First-principles data

Compound, Space group, Method, Result
YRuIrSi2, I-4m2, DFT-r2SCAN, unit cell volume 164.5 Å³; number of atoms in the cell 10; volume per atom 16.45 Å³
tetragonal SnAl2Mg3Te8, #81, r²SCAN+rVV10, unit cell volume 465.8 Å³; number of atoms in the cell 14; volume per atom 33.27 Å³
trigonal Sn4Cu3, #164, DFT-PBEsol, unit cell volume (Z = 1) 139.2 Å³
K3Au5Pb, Imma, DFT-r2SCAN, volume of the conventional unit cell (36 atoms) 954.0 Å³
Sc2InBN4, P2/m, PET-MAD-S 1.6 (machine-learned potential), cell volume V 102.9 Å³; number of atoms in the cell 8
orthorhombic RhRuCa2N2, #47, DFT-HSE06, unit cell volume (6 atoms) 94.57 Å³; volume per atom 15.76 Å³
NaIF6, R-3m, PET-MAD-S 1.6 (machine-learned potential), unit-cell volume (hexagonal axes) 404.4 Å³; number of formula units Z 3; volume per atom 16.85 Å³
monoclinic Th3In2I14, #5, r²SCAN+rVV10, volume of the conventional unit cell 1557 Å³; number of formula units Z 2
trigonal Cu2MgSe2, #164, HISS+SOC, unit-cell volume 89.82 Å³; number of atoms in the cell 5
TiVCr2C2, P4mm, SevenNet-0 (machine-learned potential), cell volume 63.41 Å³; number of atoms in the cell 6; volume per atom 10.57 Å³
orthorhombic MgSr2Se3, #71, SCAN+rVV10, unit cell volume 325.7 Å³; number of formula units Z 2
rhombohedral Ga2NP, #160, DFT (LDA), "cell volume (hexagonal axes, 12 atoms) 184.2 Å³"